DFT results

Calculations on monoclinic Sc(OH)₂Br (space group C2/m) with r²SCAN+rVV10 yield a unit cell volume (Z = 4) of 347.5 Å³ and a volume per atom of 14.48 Å³.
With r2SCAN meta-GGA, we obtain for cubic strontium orthogermanate (space group Fd3̄m) a unit cell volume (56 atoms) of 833.8 Å³ and a volume per atom of 14.89 Å³.
Calculations on rock-salt NbC (space group Fm-3m) with r2SCAN meta-GGA yield a unit cell volume of 90.01 Å³ and a number of formula units Z of 4.
With r²SCAN+U, we obtain for orthorhombic Y₂NiSiO₆ (space group Pnma) a cell volume V of 504.4 Å³, a number of formula units Z of 4 and a volume per atom of 12.61 Å³.
With r2SCAN meta-GGA, we obtain for tetragonal TaRu₂Sb (space group P4/mmm) a unit cell volume of 64.64 Å³, a number of atoms in the cell of 4 and a volume per atom of 16.16 Å³.
Calculations on Pb3Hg2S3Te2 (space group I-4m2) with DFT (PBEsol) yield a unit cell volume (Z = 2) of 694.5 Å³.
Calculations on Zr2CN (space group Pmma) with PET-OMat-S (machine-learned potential) yield a cell volume V (Z = 2) of 100.8 Å³ and a volume per atom of 12.59 Å³.
With PET-OMat-S+D3(BJ) (machine-learned potential), we obtain for trigonal selenium (space group P3₁21) a unit cell volume (3 atoms) of 75.89 Å³.